We ran LDA on trigonal Ge₈SiC₇ (P3m1) and found that its unit cell volume is 205.9 Å³ and its number of atoms in the cell is 16. We ran PET-MAD-S 1.6 (machine-learned potential) on trigonal CdZnS₂ (P3m1) and found that its volume of the conventional unit cell is 89.50 Å³ and its number of formula units Z is 1. We ran PBEsol on rhombohedral ZnBi₂TiO₆ (R3) and found that its cell volume V (hexagonal axes) is 376.7 Å³ and its number of formula units Z is 3. We ran PET-OMat-S (machine-learned potential) on tetragonal CeYNi₂Bi₂ (P4̄m2) and found that its unit-cell volume (6 atoms) is 140.4 Å³. When tetragonal Ba₂ScNbO₆ (P4/mmm) is calculated with MACE-MPA-0 (machine-learned potential), the unit cell volume (10 atoms) is 145.7 Å³. When monoclinic Cu₂GeS₃ (Cc) is calculated with HSE06+D3, the volume of the unit cell (24 atoms) is 427.9 Å³. When tetragonal HfSH₂ (I4mm) is calculated with PBEsol, the conventional cell volume (8 atoms) is 90.54 Å³. We ran BLYP on monoclinic CsLiCdO₂ (C2/m) and found that its unit-cell volume (20 atoms) is 383.6 Å³. We ran r2SCAN+D3(BJ)-ATM on cubic RuZnGaAl (F4̄3m) and found that its unit-cell volume is 220.0 Å³ and its number of atoms in the cell is 16. We ran r2SCAN+D3(BJ) on triclinic V₂SeS₃N₆Cl₄ (P1) and found that its volume of the unit cell is 293.7 Å³, its number of formula units Z is 1 and its volume per atom is 18.35 Å³. We ran r2SCAN+rVV10 on monoclinic TlNbO₄ (C2/c) and found that its cell volume V is 293.8 Å³, its number of atoms in the cell is 24 and its volume per atom is 12.24 Å³. When BiSbS2F2 (Pmn21) is calculated with r2SCAN+D3(BJ), the cell volume is 224.3 Å³ and the number of formula units Z is 2. We ran rev-vdW-DF2 on trigonal Hf₄SnS₉Te (P3m1) and found that its volume of the unit cell (15 atoms) is 343.4 Å³. We ran OFR2 on orthorhombic TaAgInSn (Pmmm) and found that its unit cell volume (Z = 1) is 77.28 Å³. We ran r²SCAN on hexagonal Ga₂N (P6₃mc) and found that its cell volume V is 74.53 Å³, its number of atoms in the cell is 6 and its volume per atom is 12.42 Å³. We ran PBEsol on orthorhombic AuAg₂Sn₂ (Aea2) and found that its volume of the conventional unit cell (20 atoms) is 426.3 Å³. We ran PBE+U on hexagonal K₃Cr₂F₉ (P6₃/mmc) and found that its unit cell volume (28 atoms) is 447.7 Å³. We ran r2SCAN+D3(BJ) on monoclinic LiYI₄ (C2/m) and found that its cell volume V is 1798 Å³ and its number of formula units Z is 8. We ran PET-OMat-S (machine-learned potential) on rhombohedral In₃AlSbAs₃ (R3m) and found that its unit-cell volume (hexagonal axes) is 714.2 Å³, its number of formula units Z is 3 and its volume per atom is 29.76 Å³. When monoclinic Ba₂PtRhO₆ (C2/m) is calculated with r²SCAN, the unit cell volume is 557.6 Å³, the number of atoms in the cell is 40 and the volume per atom is 13.94 Å³. When trigonal LaGeI (P3̄m1) is calculated with LDA, the volume of the conventional unit cell is 182.2 Å³ and the number of atoms in the cell is 6. We ran PET-MAD-S 1.6 (machine-learned potential) on cubic Nb₆AlBi (Pm3̄) and found that its unit cell volume is 147.6 Å³ and its number of atoms in the cell is 8. We ran r2SCAN+D3(BJ) on monoclinic MnS₆F₂ (C2/m) (remark: not the ground state) and found that its volume of the conventional unit cell is 333.8 Å³ and its number of formula units Z is 2. When tetragonal AgZnSiO₂(BO₃) (I4̄) is calculated with r²SCAN, the unit-cell volume is 1082 Å³, the number of atoms in the cell is 72 and the volume per atom is 15.03 Å³. We ran r²SCAN on Ag3AsS4 (P-43m) and found that its unit cell volume (Z = 1) is 182.3 Å³. When trigonal ScGe₂SbSe₅ (P3m1) is calculated with LDA, the unit cell volume (Z = 1) is 204.8 Å³ and the volume per atom is 22.76 Å³. When NaCl-type CdSe is calculated with MACE-MPA-0 (machine-learned potential), the unit-cell volume is 189.3 Å³ and the number of atoms in the cell is 8. When cubic MgRuSn₂ (Fm3̄m) is calculated with r²SCAN, the unit cell volume (Z = 4) is 299.4 Å³. When SnSi4 (Cmcm) is calculated with r²SCAN, the cell volume V (40 atoms) is 925.6 Å³. When orthorhombic Ag₂SbS₃ (Imm2) is calculated with PET-MAD-S 1.6 (machine-learned potential), the cell volume V (Z = 2) is 287.8 Å³. We ran r²SCAN on monoclinic SrPt₂In₂ (P2₁/m) and found that its unit cell volume (10 atoms) is 234.4 Å³. When trigonal Sn₂SSeTe₂ (P3m1) is calculated with optB86b-vdW, the unit cell volume is 164.5 Å³ and the number of formula units Z is 1.